Computed values

r²SCAN run on Ag2PtPd2 (R-3m) finished: density of states at the Fermi level with spin-orbit coupling = 0.91 per eV per atom
r²SCAN run on ZrPt6Ga (P4/mmm) finished: density of states at the Fermi level with spin-orbit coupling = 0.50 per eV per atom
r²SCAN run on Np2AsON (P3m1) finished: density of states at the Fermi level with spin-orbit coupling = 0.21 per eV per atom
r²SCAN run on PdUGe (Pnma) finished: density of states at the Fermi level with spin-orbit coupling = 0.74 per eV per atom
r²SCAN run on Cu3Pt12Pd (P4/mmm) finished: density of states at the Fermi level with spin-orbit coupling = 0.90 per eV per atom
r²SCAN+rVV10 run on Ca2Sb (P4/nmm) finished: density of states at the Fermi level with spin-orbit coupling = 0.12 per eV per atom
r²SCAN+rVV10 run on Ni2NbTeSe2 (P21/m) finished: density of states at the Fermi level with spin-orbit coupling = 0.49 per eV per atom
r²SCAN+rVV10 run on UTl2SbTe4 (P2/m) finished: density of states at the Fermi level with spin-orbit coupling = 0.16 per eV per atom
r²SCAN+rVV10 run on Bi6PtPd (C2/m) finished: density of states at the Fermi level with spin-orbit coupling = 0.57 per eV per atom
r²SCAN run on SnRh2La2 (C2/c) finished: density of states at the Fermi level with spin-orbit coupling = 0.68 per eV per atom
r²SCAN run on Na2RaPb4 (I4/mmm) finished: density of states at the Fermi level with spin-orbit coupling = 0.53 per eV per atom
r²SCAN run on Ga2IrRh (P4/mmm) finished: density of states at the Fermi level with spin-orbit coupling = 0.34 per eV per atom
r²SCAN run on Pt4CaGe2 (P42/mnm) finished: density of states at the Fermi level with spin-orbit coupling = 0.40 per eV per atom
r²SCAN run on CuPt6Mn5 (Immm) finished: density of states at the Fermi level with spin-orbit coupling = 0.19 per eV per atom, spin-orbit-corrected cohesive energy E_coh = 4.90 eV per atom
r²SCAN run on Ga2Ir2Co2TiHf (P-4m2) finished: density of states at the Fermi level with spin-orbit coupling = 0.29 per eV per atom
r²SCAN+rVV10 run on GaNiTe (R-3m) finished: density of states at the Fermi level with spin-orbit coupling = 0.36 per eV per atom